Q: What does DFT (r2SCAN) give for HfNiGe2 (Pmn2_1) (+3% biaxial strain in the (100) plane)?
A: The largest Ge–ligand distance in the first coordination shell is 3.229 angstrom and the relative change in the (100) interplanar spacing is -1.984 %.

Q: What does DFT (r2SCAN) give for Ag2GeTe2S (Cmc21) (at 1 GPa)?
A: The largest Ge–ligand distance in the first coordination shell is 2.537 angstrom and the relative volume variation is -2.070 %.